Simulation summary

orthorhombic AuAsSe (space group Pca21) by r2SCAN + spin-orbit coupling (remark: The undoped crystal's own electrons and holes change the coefficient by 10 μV/K or more up to 10¹⁹ per cm³ at 600 K and up to 10¹⁹ at 900 K, and the second set's often at heavier doping and lower temperature too. Those values, of which some even have their sign reversed, hang on the gap, and on giving electrons and holes the same relaxation time. r2SCAN usually makes a gap too narrow. HSE06 gives these bands a gap of 0.71 eV) → intrinsic a-axis conductivity normalised by the relaxation time τ at 300 K 0.00057 ×10¹⁸ per Ω m s, intrinsic a-axis conductivity normalised by the relaxation time τ at 600 K 0.12 ×10¹⁸ per Ω m s, intrinsic a-axis conductivity normalised by the relaxation time τ at 900 K 0.90 ×10¹⁸ per Ω m s, intrinsic σ/τ along b at 300 K 0.00034 ×10¹⁸ per Ω m s, intrinsic σ/τ along b at 600 K 0.080 ×10¹⁸ per Ω m s, intrinsic σ/τ along b at 900 K 0.64 ×10¹⁸ per Ω m s
monoclinic SnNS (space group P21/c) by r2SCAN + spin-orbit coupling → undoped electrical conductivity over relaxation time along the best-conducting direction at 900 K 0.0014 ×10¹⁸ per Ω m s, undoped conductivity-to-relaxation-time ratio in the second most conductive principal direction at 900 K 0.0013 ×10¹⁸ per Ω m s
tetragonal TiSb2 (space group I4/mcm) by r2SCAN + spin-orbit coupling (remark: The undoped crystal's own electrons and holes change the coefficient by 10 μV/K or more up to 10²¹ per cm³ at 300 K, up to 10²¹ at 600 K and up to 10²¹ at 900 K, and the second set's often at heavier doping and lower temperature too. Those values, of which some even have their sign reversed, hang on the overlap, and on giving electrons and holes the same relaxation time. HSE06 gives these bands no gap) → intrinsic a-axis conductivity normalised by the relaxation time τ at 300 K 46 ×10¹⁸ per Ω m s, intrinsic a-axis conductivity normalised by the relaxation time τ at 600 K 51 ×10¹⁸ per Ω m s, intrinsic a-axis conductivity normalised by the relaxation time τ at 900 K 59 ×10¹⁸ per Ω m s, relaxation-time-normalized electrical conductivity of the undoped crystal parallel to the c axis at 300 K 53 ×10¹⁸ per Ω m s, relaxation-time-normalized electrical conductivity of the undoped crystal parallel to the c axis at 600 K 55 ×10¹⁸ per Ω m s, relaxation-time-normalized electrical conductivity of the undoped crystal parallel to the c axis at 900 K 68 ×10¹⁸ per Ω m s
Ag6SbAsS6 (space group R3) by HSE06 + spin-orbit coupling → electrical conductivity per relaxation time σ/τ of the undoped material at 900 K 9.6e-05 ×10¹⁸ per Ω m s
Zr2NiP2 (space group P63/mmc) by HSE06 + spin-orbit coupling → electrical conductivity per relaxation time σ/τ of the undoped material at 300 K 130 ×10¹⁸ per Ω m s, electrical conductivity per relaxation time σ/τ of the undoped material at 600 K 140 ×10¹⁸ per Ω m s, electrical conductivity per relaxation time σ/τ of the undoped material at 900 K 150 ×10¹⁸ per Ω m s
monoclinic HfTi2Ni3PdAs4 (space group Pm) by HSE06 + spin-orbit coupling → undoped conductivity-to-relaxation-time ratio in the third most conductive principal direction at 300 K 9.6 ×10¹⁸ per Ω m s, undoped conductivity-to-relaxation-time ratio in the third most conductive principal direction at 600 K 10 ×10¹⁸ per Ω m s, undoped conductivity-to-relaxation-time ratio in the third most conductive principal direction at 900 K 11 ×10¹⁸ per Ω m s
Ag2BiO3 (space group Pnn2) by r2SCAN + spin-orbit coupling (remark: The undoped crystal's own electrons and holes change the coefficient by 10 μV/K or more up to 10¹⁹ per cm³ at 900 K, and the second set's often at heavier doping and lower temperature too. Those values hang on the gap, and on giving electrons and holes the same relaxation time. r2SCAN usually makes a gap too narrow. HSE06 gives these bands a gap of 1.50 eV) → electrical conductivity per relaxation time σ/τ of the undoped material at 600 K 0.00096 ×10¹⁸ per Ω m s, electrical conductivity per relaxation time σ/τ of the undoped material at 900 K 0.030 ×10¹⁸ per Ω m s
Ag2CdSiTe3Se (space group Cm) by r2SCAN + spin-orbit coupling (remark: The undoped crystal's own electrons and holes change the coefficient by 10 μV/K or more up to 10¹⁸ per cm³ at 600 K and up to 10¹⁹ at 900 K, and the second set's often at heavier doping and lower temperature too. Those values hang on the gap, and on giving electrons and holes the same relaxation time. r2SCAN usually makes a gap too narrow. HSE06 gives these bands a gap of 1.01 eV) → undoped conductivity-to-relaxation-time ratio in the third most conductive principal direction at 300 K 7.3e-06 ×10¹⁸ per Ω m s, undoped conductivity-to-relaxation-time ratio in the third most conductive principal direction at 600 K 0.0083 ×10¹⁸ per Ω m s, undoped conductivity-to-relaxation-time ratio in the third most conductive principal direction at 900 K 0.11 ×10¹⁸ per Ω m s
orthorhombic TiPdSi (space group Pnma) by r2SCAN + spin-orbit coupling (remark: The undoped crystal's own electrons and holes change the coefficient by 10 μV/K or more up to 10²¹ per cm³ at 300 K, up to 10²¹ at 600 K and up to 10²¹ at 900 K, and the second set's often at heavier doping and lower temperature too. Those values hang on the overlap, and on giving electrons and holes the same relaxation time. HSE06 gives these bands no gap) → relaxation-time-normalized electrical conductivity of the undoped crystal parallel to the c axis at 300 K 20 ×10¹⁸ per Ω m s, relaxation-time-normalized electrical conductivity of the undoped crystal parallel to the c axis at 600 K 28 ×10¹⁸ per Ω m s, relaxation-time-normalized electrical conductivity of the undoped crystal parallel to the c axis at 900 K 36 ×10¹⁸ per Ω m s
trigonal WMo2Te6 (space group P3m1) by r2SCAN + spin-orbit coupling (remark: The undoped crystal's own electrons and holes change the coefficient by 10 μV/K or more up to 10¹⁸ per cm³ at 600 K and up to 10¹⁹ at 900 K, and the second set's often at heavier doping and lower temperature too. Those values hang on the gap, and on giving electrons and holes the same relaxation time. r2SCAN usually makes a gap too narrow. HSE06 gives these bands a gap of 0.87 eV) → electrical conductivity per relaxation time σ/τ of the undoped material at 600 K 0.010 ×10¹⁸ per Ω m s, electrical conductivity per relaxation time σ/τ of the undoped material at 900 K 0.15 ×10¹⁸ per Ω m s
beta′-Mg9Si5 by r2SCAN + spin-orbit coupling (remark: The undoped crystal's own electrons and holes change the coefficient by 10 μV/K or more up to 10¹⁹ per cm³ at 300 K, up to 10¹⁹ at 600 K and up to 10²⁰ at 900 K, and the second set's often at heavier doping and lower temperature too. Those values, of which some even have their sign reversed, hang on the gap, and on giving electrons and holes the same relaxation time. r2SCAN usually makes a gap too narrow. HSE06 gives these bands a gap of 0.17 eV) → electrical conductivity per relaxation time σ/τ of the undoped material at 300 K 0.58 ×10¹⁸ per Ω m s, electrical conductivity per relaxation time σ/τ of the undoped material at 600 K 3.0 ×10¹⁸ per Ω m s, electrical conductivity per relaxation time σ/τ of the undoped material at 900 K 7.1 ×10¹⁸ per Ω m s
Hg5Te4S (space group R3m) by r2SCAN + spin-orbit coupling (remark: The undoped crystal's own electrons and holes change the coefficient by 10 μV/K or more up to 10¹⁹ per cm³ at 300 K, up to 10²⁰ at 600 K and up to 10²⁰ at 900 K, and the second set's often at heavier doping and lower temperature too. Those values, of which some even have their sign reversed, hang on the gap, and on giving electrons and holes the same relaxation time. r2SCAN usually makes a gap too narrow) → electrical conductivity per relaxation time σ/τ of the undoped material at 300 K 0.68 ×10¹⁸ per Ω m s, electrical conductivity per relaxation time σ/τ of the undoped material at 600 K 2.0 ×10¹⁸ per Ω m s, electrical conductivity per relaxation time σ/τ of the undoped material at 900 K 3.8 ×10¹⁸ per Ω m s
rhombohedral ordered Sn0.8Ge0.2Te0.8Se0.2 (space group R3m) by HSE06 + spin-orbit coupling → electrical conductivity per relaxation time σ/τ of the undoped material at 300 K 0.070 ×10¹⁸ per Ω m s, electrical conductivity per relaxation time σ/τ of the undoped material at 600 K 0.84 ×10¹⁸ per Ω m s, electrical conductivity per relaxation time σ/τ of the undoped material at 900 K 2.7 ×10¹⁸ per Ω m s
triclinic ordered CuIn0.5Al0.5SeS (space group P1) by r2SCAN + spin-orbit coupling (remark: The undoped crystal's own electrons and holes change the coefficient by 10 μV/K or more up to 10¹⁸ per cm³ at 900 K, and the second set's often at heavier doping and lower temperature too. Those values hang on the gap, and on giving electrons and holes the same relaxation time. r2SCAN usually makes a gap too narrow. HSE06 gives these bands a gap of 1.71 eV) → undoped electrical conductivity over relaxation time along the best-conducting direction at 600 K 0.00089 ×10¹⁸ per Ω m s, undoped electrical conductivity over relaxation time along the best-conducting direction at 900 K 0.033 ×10¹⁸ per Ω m s, undoped conductivity-to-relaxation-time ratio in the second most conductive principal direction at 600 K 0.00082 ×10¹⁸ per Ω m s, undoped conductivity-to-relaxation-time ratio in the second most conductive principal direction at 900 K 0.031 ×10¹⁸ per Ω m s, undoped conductivity-to-relaxation-time ratio in the third most conductive principal direction at 600 K 0.00071 ×10¹⁸ per Ω m s, undoped conductivity-to-relaxation-time ratio in the third most conductive principal direction at 900 K 0.027 ×10¹⁸ per Ω m s
orthorhombic TlAgS (space group Pnma) by r2SCAN + spin-orbit coupling (remark: The undoped crystal's own electrons and holes change the coefficient by 10 μV/K or more up to 10¹⁸ per cm³ at 600 K and up to 10¹⁹ at 900 K, and the second set's often at heavier doping and lower temperature too. Those values, of which some even have their sign reversed, hang on the gap, and on giving electrons and holes the same relaxation time. r2SCAN usually makes a gap too narrow. HSE06 gives these bands a gap of 0.98 eV) → electrical conductivity per relaxation time σ/τ of the undoped material at 300 K 4.3e-05 ×10¹⁸ per Ω m s, electrical conductivity per relaxation time σ/τ of the undoped material at 600 K 0.025 ×10¹⁸ per Ω m s, electrical conductivity per relaxation time σ/τ of the undoped material at 900 K 0.27 ×10¹⁸ per Ω m s
monoclinic Ga3PTe3 (space group Cm) by r2SCAN + spin-orbit coupling (remark: The undoped crystal's own electrons and holes change the coefficient by 10 μV/K or more up to 10¹⁹ per cm³ at 300 K, up to 10²⁰ at 600 K and up to 10²⁰ at 900 K, and the second set's often at heavier doping and lower temperature too. Those values, of which some even have their sign reversed, hang on the gap, and on giving electrons and holes the same relaxation time. r2SCAN usually makes a gap too narrow. HSE06 gives these bands a gap of 0.38 eV) → undoped conductivity-to-relaxation-time ratio in the third most conductive principal direction at 300 K 0.30 ×10¹⁸ per Ω m s, undoped conductivity-to-relaxation-time ratio in the third most conductive principal direction at 600 K 1.5 ×10¹⁸ per Ω m s, undoped conductivity-to-relaxation-time ratio in the third most conductive principal direction at 900 K 3.6 ×10¹⁸ per Ω m s
tetragonal PdB2O4 (space group I-42d) by r2SCAN + spin-orbit coupling (remark: The undoped crystal's own electrons and holes change the coefficient by 10 μV/K or more up to 10¹⁹ per cm³ at 900 K, and the second set's often at heavier doping and lower temperature too. Those values hang on the gap, and on giving electrons and holes the same relaxation time. r2SCAN usually makes a gap too narrow. HSE06 gives these bands a gap of 2.92 eV; The holes are so heavy that they may hop rather than move in bands, which the calculation assumes) → intrinsic a-axis conductivity normalised by the relaxation time τ at 600 K 0.00010 ×10¹⁸ per Ω m s, intrinsic a-axis conductivity normalised by the relaxation time τ at 900 K 0.0079 ×10¹⁸ per Ω m s, relaxation-time-normalized electrical conductivity of the undoped crystal parallel to the c axis at 600 K 3.3e-05 ×10¹⁸ per Ω m s, relaxation-time-normalized electrical conductivity of the undoped crystal parallel to the c axis at 900 K 0.0023 ×10¹⁸ per Ω m s
Bi4SiSe7 (space group P-3m1) by HSE06 + spin-orbit coupling → electrical conductivity per relaxation time σ/τ of the undoped material at 300 K 0.011 ×10¹⁸ per Ω m s, electrical conductivity per relaxation time σ/τ of the undoped material at 600 K 0.41 ×10¹⁸ per Ω m s, electrical conductivity per relaxation time σ/τ of the undoped material at 900 K 1.5 ×10¹⁸ per Ω m s
monoclinic Ga2TeSe2 (space group Cc) by r2SCAN + spin-orbit coupling → undoped electrical conductivity over relaxation time along the best-conducting direction at 900 K 0.00048 ×10¹⁸ per Ω m s, undoped conductivity-to-relaxation-time ratio in the second most conductive principal direction at 900 K 0.00030 ×10¹⁸ per Ω m s, undoped conductivity-to-relaxation-time ratio in the third most conductive principal direction at 900 K 0.00030 ×10¹⁸ per Ω m s
HoAgTe2 (space group P-421m) by HSE06 hybrid DFT → intrinsic a-axis conductivity normalised by the relaxation time τ at 900 K 0.00070 ×10¹⁸ per Ω m s, relaxation-time-normalized electrical conductivity of the undoped crystal parallel to the c axis at 900 K 0.0014 ×10¹⁸ per Ω m s
FeB-type HfSi (space group Pnma) by HSE06 + spin-orbit coupling → electrical conductivity per relaxation time σ/τ of the undoped material at 300 K 100 ×10¹⁸ per Ω m s, electrical conductivity per relaxation time σ/τ of the undoped material at 600 K 110 ×10¹⁸ per Ω m s, electrical conductivity per relaxation time σ/τ of the undoped material at 900 K 120 ×10¹⁸ per Ω m s
Ba2MgAs2 (space group Cmc21) by HSE06 + spin-orbit coupling → intrinsic a-axis conductivity normalised by the relaxation time τ at 900 K 0.0016 ×10¹⁸ per Ω m s, intrinsic σ/τ along b at 900 K 0.00036 ×10¹⁸ per Ω m s, relaxation-time-normalized electrical conductivity of the undoped crystal parallel to the c axis at 900 K 0.00064 ×10¹⁸ per Ω m s
rhombohedral ordered Sr0.5Ca0.5Te (space group R-3m) by r2SCAN + spin-orbit coupling → intrinsic a-axis conductivity normalised by the relaxation time τ at 900 K 0.00017 ×10¹⁸ per Ω m s, relaxation-time-normalized electrical conductivity of the undoped crystal parallel to the c axis at 900 K 0.00017 ×10¹⁸ per Ω m s
tetragonal ordered HgTe0.25Se0.5S0.25 (space group I-42m) by r2SCAN + spin-orbit coupling (remark: The undoped crystal's own electrons and holes change the coefficient by 10 μV/K or more up to 10¹⁹ per cm³ at 300 K, up to 10²⁰ at 600 K and up to 10²⁰ at 900 K, and the second set's often at heavier doping and lower temperature too. Those values, of which some even have their sign reversed, hang on the gap, and on giving electrons and holes the same relaxation time. r2SCAN usually makes a gap too narrow. HSE06 gives these bands a gap of 0.03 eV) → electrical conductivity per relaxation time σ/τ of the undoped material at 300 K 0.77 ×10¹⁸ per Ω m s, electrical conductivity per relaxation time σ/τ of the undoped material at 600 K 2.1 ×10¹⁸ per Ω m s, electrical conductivity per relaxation time σ/τ of the undoped material at 900 K 3.8 ×10¹⁸ per Ω m s
SbTeSe (space group C2/m) by HSE06 + spin-orbit coupling → electrical conductivity per relaxation time σ/τ of the undoped material at 300 K 0.030 ×10¹⁸ per Ω m s, electrical conductivity per relaxation time σ/τ of the undoped material at 600 K 0.72 ×10¹⁸ per Ω m s, electrical conductivity per relaxation time σ/τ of the undoped material at 900 K 3.0 ×10¹⁸ per Ω m s
monoclinic SnTeSe4 (space group P2/m) by r2SCAN + spin-orbit coupling (remark: The undoped crystal's own electrons and holes change the coefficient by 10 μV/K or more up to 10²⁰ per cm³ at 300 K, up to 10²⁰ at 600 K and up to 10²¹ at 900 K, and the second set's often at heavier doping and lower temperature too. Those values hang on the overlap, and on giving electrons and holes the same relaxation time. r2SCAN can close a real gap. HSE06 gives these bands a gap of 0.22 eV) → undoped electrical conductivity over relaxation time along the best-conducting direction at 300 K 3.9 ×10¹⁸ per Ω m s, undoped electrical conductivity over relaxation time along the best-conducting direction at 600 K 7.5 ×10¹⁸ per Ω m s, undoped electrical conductivity over relaxation time along the best-conducting direction at 900 K 12 ×10¹⁸ per Ω m s, undoped conductivity-to-relaxation-time ratio in the second most conductive principal direction at 300 K 2.5 ×10¹⁸ per Ω m s, undoped conductivity-to-relaxation-time ratio in the second most conductive principal direction at 600 K 6.1 ×10¹⁸ per Ω m s, undoped conductivity-to-relaxation-time ratio in the second most conductive principal direction at 900 K 11 ×10¹⁸ per Ω m s
orthorhombic ordered Mg0.5Hg0.5Te (space group Pmn21) by r2SCAN + spin-orbit coupling (remark: The undoped crystal's own electrons and holes change the coefficient by 10 μV/K or more up to 10¹⁸ per cm³ at 900 K, and the second set's often at heavier doping and lower temperature too. Those values hang on the gap, and on giving electrons and holes the same relaxation time. r2SCAN usually makes a gap too narrow. HSE06 gives these bands a gap of 1.14 eV) → intrinsic a-axis conductivity normalised by the relaxation time τ at 600 K 0.0013 ×10¹⁸ per Ω m s, intrinsic a-axis conductivity normalised by the relaxation time τ at 900 K 0.036 ×10¹⁸ per Ω m s, intrinsic σ/τ along b at 600 K 0.00081 ×10¹⁸ per Ω m s, intrinsic σ/τ along b at 900 K 0.022 ×10¹⁸ per Ω m s, relaxation-time-normalized electrical conductivity of the undoped crystal parallel to the c axis at 600 K 0.00083 ×10¹⁸ per Ω m s, relaxation-time-normalized electrical conductivity of the undoped crystal parallel to the c axis at 900 K 0.023 ×10¹⁸ per Ω m s
γ-MnP4 by r2SCAN + spin-orbit coupling (remark: The undoped crystal's own electrons and holes change the coefficient by 10 μV/K or more up to 10¹⁸ per cm³ at 600 K and up to 10¹⁹ at 900 K, and the second set's often at heavier doping and lower temperature too. Those values hang on the gap, and on giving electrons and holes the same relaxation time. r2SCAN usually makes a gap too narrow. HSE06 gives these bands a gap of 1.70 eV) → electrical conductivity per relaxation time σ/τ of the undoped material at 600 K 0.0077 ×10¹⁸ per Ω m s, electrical conductivity per relaxation time σ/τ of the undoped material at 900 K 0.13 ×10¹⁸ per Ω m s
hexagonal YZnSn (space group P63/mmc) by r2SCAN + spin-orbit coupling (remark: The undoped crystal's own electrons and holes change the coefficient by 10 μV/K or more up to 10²¹ per cm³ at 300 K, up to 10²¹ at 600 K and up to 10²¹ at 900 K, and the second set's often at heavier doping and lower temperature too. Those values, of which some even have their sign reversed, hang on the overlap, and on giving electrons and holes the same relaxation time. r2SCAN can close a real gap. HSE06 gives these bands no gap) → intrinsic a-axis conductivity normalised by the relaxation time τ at 300 K 120 ×10¹⁸ per Ω m s, intrinsic a-axis conductivity normalised by the relaxation time τ at 600 K 120 ×10¹⁸ per Ω m s, intrinsic a-axis conductivity normalised by the relaxation time τ at 900 K 120 ×10¹⁸ per Ω m s, relaxation-time-normalized electrical conductivity of the undoped crystal parallel to the c axis at 300 K 57 ×10¹⁸ per Ω m s, relaxation-time-normalized electrical conductivity of the undoped crystal parallel to the c axis at 900 K 58 ×10¹⁸ per Ω m s
monoclinic ScSe2 (space group C2/m) by r2SCAN + spin-orbit coupling (remark: The undoped crystal's own electrons and holes change the coefficient by 10 μV/K or more up to 10¹⁹ per cm³ at 600 K and up to 10¹⁹ at 900 K, and the second set's often at heavier doping and lower temperature too. Those values hang on the gap, and on giving electrons and holes the same relaxation time. r2SCAN usually makes a gap too narrow. HSE06 gives these bands a gap of 0.87 eV) → undoped electrical conductivity over relaxation time along the best-conducting direction at 300 K 0.0017 ×10¹⁸ per Ω m s, undoped electrical conductivity over relaxation time along the best-conducting direction at 600 K 0.19 ×10¹⁸ per Ω m s, undoped electrical conductivity over relaxation time along the best-conducting direction at 900 K 1.1 ×10¹⁸ per Ω m s, undoped conductivity-to-relaxation-time ratio in the second most conductive principal direction at 300 K 0.0015 ×10¹⁸ per Ω m s, undoped conductivity-to-relaxation-time ratio in the second most conductive principal direction at 600 K 0.18 ×10¹⁸ per Ω m s, undoped conductivity-to-relaxation-time ratio in the second most conductive principal direction at 900 K 1.1 ×10¹⁸ per Ω m s
rhombohedral Sn2P2S6 (space group R-3) by r2SCAN + spin-orbit coupling → electrical conductivity per relaxation time σ/τ of the undoped material at 900 K 0.00079 ×10¹⁸ per Ω m s
tetragonal ordered AgIn0.5Ga0.5Te2 (space group I-42m) by HSE06 + spin-orbit coupling → electrical conductivity per relaxation time σ/τ of the undoped material at 300 K 0.00013 ×10¹⁸ per Ω m s, electrical conductivity per relaxation time σ/τ of the undoped material at 600 K 0.028 ×10¹⁸ per Ω m s, electrical conductivity per relaxation time σ/τ of the undoped material at 900 K 0.23 ×10¹⁸ per Ω m s